Simulation summary

With r2SCAN, we obtain for Zn₃IrLa₄ (space group P4/mmm) a crystal density of 7.705 g/cc, a mean nearest-neighbour (NN) spacing of 3.185 Å, a unit cell dimension a of 5.225 Å, a c of 7.452 Å and an average La-site bond length (14 nearest neighbors) of 3.422 Å.
With PBE0, we obtain for Al incorporated on the Ga sublattice next to N incorporated on the O sublattice in ZnGaInO₄ (space group P2/m) (ordered alloy) a (+2/0) defect level above the top of the valence band of 1.48 eV and a (0/-1) defect level above the top of the valence band of 2.63 eV.
Calculations on SnAu₂F₈ (space group P1̄) with r2SCAN and r2SCAN+rVV10 yield a frequency of the highest polar LO mode of 675 1/cm.
Calculations on a (101̄0)-oriented film of AlAu₅ (t_film ≈ 13 Å, surface ∥ parent {11-20}_hex, Cu replacing the outermost Au) with PBEsol yield a work function of 4.76 eV.
Calculations on negative charge carriers (e⁻) in Sc₃YO₆ (space group Ia3̄) with r2SCAN with spin–orbit coupling yield a maximum power factor divided by relaxation time at room temperature of 4.3 ×10¹⁰ W/(m K² s), a maximum power factor divided by relaxation time at 600 K of 12 ×10¹⁰ W/(m K² s) and a maximum power factor divided by relaxation time at 900 K of 19 ×10¹⁰ W/(m K² s).
Calculations on Ga₂InScS₆ (space group Imm2) with PBEsol yield an enthalpy of formation of -0.86 eV atom⁻¹.
Calculations on negative charge carriers (e⁻) in Zn₂Sr₂O₂SeS (space group P3m1) with r2SCAN with spin–orbit coupling yield a Seebeck coefficient (1e+18 cm⁻³ doping, 300 K) of -333 uV/K, a Seebeck coefficient (1e+19 cm⁻³ doping, 300 K) of -152 uV/K and a Seebeck coefficient (1e+20 cm⁻³ doping, 300 K) of -47 uV/K.
With r2SCAN+rVV10, we obtain for C₈H₈N₄S (space group P1̄) an effective mass mn* for electrons 8° away from the c axis of 5.3 m₀, an electron effective mass at 15° from the b axis of 8.7 m₀ and a conduction-band effective mass 7° off the bc-plane normal of 11 m₀.
With r2SCAN+rVV10, we obtain for I4/mmm Sr₂TiO₄(001) covered by Fm3̄m Na₂S(111) an interfacial work of separation of 0.669 J/m², a smallest cross-interface atomic separation of 2.25 Å and an interface dipole potential of -0.225 eV.
Calculations on Cs2MnF4 (space group I4/mmm) (at 300 K) with r2SCAN+U yield a κL ∥ a (within one 100 nm grain) of 1.6 W m-1 K-1, a grain-interior phonon thermal conductivity parallel to b at 100 nm grain size of 1.6 W m-1 K-1 and a lattice contribution to the thermal conductivity along c within one grain of size 100 nm of 0.78 W m-1 K-1.
Calculations on Mn₅Si₃ (space group I4/mcm) with r2SCAN yield a magnetic moment of 0.00 μB/atom.
With r2SCAN, we obtain for NaRuF6 (space group R-3) an average Bader volume of Na of 8.3 Å3, an average Bader volume of Ru of 9.3 Å3 and an average Bader volume of F of 16.2 Å3.